* Pt6VW (P-6m2, #187): r²SCAN cell volume V (Z = 1) 120.4 Å³, volume per atom 15.05 Å³
* BiSb3Se3Te3 (Cm, #8): PET-MAD-S 1.6+D3(BJ) (machine-learned potential) cell volume V 608.3 Å³, number of formula units Z 2, volume per atom 30.41 Å³
* In4PdZn (P4/mmm, #123): r²SCAN cell volume V 134.3 Å³, number of formula units Z 1
* Ba2NiHg (R3m): r²SCAN+rVV10 cell volume V (hexagonal axes, 12 atoms) 455.1 Å³
* Cr3Rh (Pm-3n, #223): r²SCAN cell volume V (8 atoms) 107.0 Å³, volume per atom 13.37 Å³
* Mo3SSe4Te (Cm, #8): optB88-vdW cell volume V 398.2 Å³, number of atoms in the cell 18
* CsPt2Se3 (R-3m, #166): r²SCAN+rVV10 cell volume V (hexagonal axes, Z = 6) 1004 Å³
* Cd2Hg2SeTe3 (R3m): r²SCAN cell volume V (hexagonal axes, 24 atoms) 812.0 Å³
* CdLa2Si (Fm-3m, #225): r²SCAN cell volume V 440.9 Å³, number of formula units Z 4
* B8Ba4Cl3NaO18Sc2 (P42nm, #102): r²SCAN cell volume V (Z = 2) 1050 Å³
* C2N2Ti3V (C2/m, #12): MACE-MPA-0 (machine-learned potential) cell volume V 153.3 Å³, number of atoms in the cell 16, volume per atom 9.580 Å³
* H2PdRb2 (I4/mmm, #139): GGA-PBEsol cell volume V (Z = 2) 227.5 Å³
* F6LiMoPd (P42nm, #102): r²SCAN+U cell volume V 228.4 Å³, number of atoms in the cell 18
* AlNPSb (P3m1, #156): rev-vdW-DF2 cell volume V (4 atoms) 77.89 Å³
* MnSbTi (P4/nmm, #129): r²SCAN cell volume V (Z = 2) 103.0 Å³
* Cu3Ru2Y (P6/mmm, #191): PET-OMat-S (machine-learned potential) cell volume V 93.02 Å³, number of formula units Z 1
* CoB (Cmcm): MACE-MPA-0 (machine-learned potential) cell volume V (8 atoms) 62.97 Å³
* TaNb2CN2 (Cm): r²SCAN cell volume V (Z = 2) 134.3 Å³
* SiSe (Pnma): r²SCAN+D4 cell volume V 175.6 Å³, number of atoms in the cell 8
* AsGaInP (Pmm2, #25): PET-OMat-S (machine-learned potential) cell volume V 100.3 Å³, number of formula units Z 1, volume per atom 25.07 Å³
* CS14 (R-3m): r²SCAN+D3(BJ) cell volume V (hexagonal axes) 1151 Å³, number of atoms in the cell 45
* YCu2Sc2Te2O4 (I4/mmm): rev-vdW-DF2 cell volume V 361.1 Å³, number of formula units Z 2
* ilmenite cadmium metastannate: r²SCAN cell volume V (hexagonal axes) 390.0 Å³, number of atoms in the cell 30
* AlCo2Ga5Ti4 (I4mm, #107): r²SCAN cell volume V (24 atoms) 341.3 Å³